1. AlN [F-43m]: r2SCAN-L conventional cell volume 83.20 Å³, number of atoms in the cell 8
2. F3 H1 Li4 [Pm-3m, no. 221]: r²SCAN unit-cell volume (8 atoms) 63.91 Å³, volume per atom 7.989 Å³
3. In1 Pd2 Pt3 [Fddd, no. 70]: r²SCAN cell volume (48 atoms) 755.5 Å³, volume per atom 15.74 Å³
4. potassium metasilicate [C2/m, no. 12]: r2SCAN+rVV10 unit cell volume 379.4 Å³, number of formula units Z 4